Calculations on SrNi2GeAs in I4mm with r2SCAN+DMFT at 600 K with a fixed double counting yield a magnetic ions' share of the states at the poorer edge of the gap by DMFT, taken as 0 if there is no gap or a wide band sets it of 0.00 % and an electronic heat capacity coefficient by DMFT of 8.95 mJ/(mol K²).
With PBEsol+DMFT at 600 K with a fixed double counting, we obtain for MoCrC in Pna2₁, no. 33 (double counting: fixed, bands: pbesol, kelvin: 600) a magnetic ions' share of the states at the poorer edge of the gap by DMFT, taken as 0 if there is no gap or a wide band sets it of 0.00 % and an electronic heat capacity coefficient by DMFT of 8.1 mJ/(mol K²).
With PBEsol+DMFT at 600 K with a fixed double counting, we obtain for Co₂NiIn₇ in I4/mmm, no. 139 (double counting: fixed, bands: pbesol, kelvin: 600) a magnetic ions' share of the states at the poorer edge of the gap by DMFT, taken as 0 if there is no gap or a wide band sets it of 0.00 % and an electronic heat capacity coefficient by DMFT of 26 mJ/(mol K²).
Calculations on Co₂PtCu₂ in Cmmm, no. 65 (double counting: fixed, bands: r2scan, kelvin: 600) with r2SCAN+DMFT at 600 K with a fixed double counting yield a magnetic ions' share of the states at the poorer edge of the gap by DMFT, taken as 0 if there is no gap or a wide band sets it of 0.00 % and an electronic heat capacity coefficient by DMFT of 41.5 mJ/(mol K²).
Calculations on V₅Te₄ in C2/m, no. 12 (double counting: fixed, bands: r2scan, kelvin: 600) with r2SCAN+DMFT at 600 K with a fixed double counting yield a magnetic ions' share of the states at the poorer edge of the gap by DMFT, taken as 0 if there is no gap or a wide band sets it of 0.00 % and an electronic heat capacity coefficient by DMFT of 51.3 mJ/(mol K²).
With r2SCAN+DMFT at 600 K with a fixed double counting, we obtain for Co₅Ge in Cmmm, no. 65 a magnetic ions' share of the states at the poorer edge of the gap by DMFT, taken as 0 if there is no gap or a wide band sets it of 0.00 % and an electronic heat capacity coefficient by DMFT of 53.4 mJ/(mol K²).
With PBEsol+DMFT at 600 K with a fixed double counting, we obtain for Cr₂GeC MAX phase in P6₃/mmc, no. 194 (double counting: fixed, bands: pbesol, kelvin: 600) a magnetic ions' share of the states at the poorer edge of the gap by DMFT, taken as 0 if there is no gap or a wide band sets it of 0.00 % and an electronic heat capacity coefficient by DMFT of 17.6 mJ/(mol K²). Experiment gives Cr2GeC (Cr2AlC type, P63/mmc) a Sommerfeld coefficient of 26.12 mJ/(mol K²) (specific heat).
With PBEsol+DMFT at 600 K with a fixed double counting, we obtain for TiSb in P63/mmc a magnetic ions' share of the states at the poorer edge of the gap by DMFT, taken as 0 if there is no gap or a wide band sets it of 0.00 % and an electronic heat capacity coefficient by DMFT of 3.76 mJ/(mol K²).